Computed values

When strontium metavanadate (space group Pnma) is calculated with AMSET without the carriers' screening of phonons (r²SCAN's bands fitted to HSE06's, with spin-orbit coupling), the electron mobility at 900 K (AMSET) is 0.0 cm²/(V s), the peak n-type thermoelectric power factor S²σ at 900 K from AMSET is 1.6 μW/(cm K²), the n-type Seebeck coefficient S (10¹⁹ cm⁻³, 900 K, AMSET) is -678 μV K⁻¹, the peak n-type ZT at 900 K with an assumed lattice thermal conductivity is 0.14, the AMSET-calculated n-type mobility at 900 K along the axis with the second-highest mobility is 0.0 cm²/(V s) and the intrinsic electron–polar-phonon scattering rate at 900 K is 1402.8 per ps.